Calculated properties

Compound & Symmetry & Method & Result \\
\hline
Ge$_3$N$_4$ (trigermanium tetranitride) & #220 & DFT (LDA) & cell volume V 304.7 Å³; number of atoms in the cell 28; volume per atom 10.88 Å³ \\
AgIn$_2$Br$_7$ & #166 & DFT (r2SCAN) & cell volume V (hexagonal axes, 30 atoms) 884.6 Å³ \\
Ir$_2$InSn & #123 & LAK & cell volume V 69.90 Å³; number of atoms in the cell 4 \\
Sn$_4$S$_5$Se$_3$ & #160 & MACE-MPA-0 (machine-learned potential) & cell volume V (hexagonal axes) 914.9 Å³; number of formula units Z 3 \\
Cd$_2$InN & #194 & PET-MAD-S 1.6 (machine-learned potential) & cell volume V 148.3 Å³; number of formula units Z 2 \\
Pd$_6$B & #15 & DFT (r2SCAN) & cell volume V 392.6 Å³; number of formula units Z 4 \\
BaEuZr2O6 & P4/mmm & DFT (PBEsol) & cell volume V 143.5 Å³; number of atoms in the cell 10 \\
RuB2 & Pmmn & DFT (PBEsol) & cell volume V (6 atoms) 53.04 Å³ \\